SevenNet-l3i5 (machine-learned potential) predicts that NbHfPb2O6 [R3m] has a cell volume (hexagonal axes) of 428.5 Å³ and a number of atoms in the cell of 30.
r²SCAN+rVV10 gives TaWMo [Fmm2] a unit cell volume of 195.2 Å³ and a number of formula units Z of 4.
PET-MAD-S 1.6 (machine-learned potential) predicts that Cs2S [P63/mmc] has a cell volume (Z = 2) of 228.6 Å³ and a volume per atom of 38.10 Å³.
PET-MAD-S 1.6 (machine-learned potential) predicts that GeTe3 [P4/mmm] has a cell volume (4 atoms) of 119.5 Å³.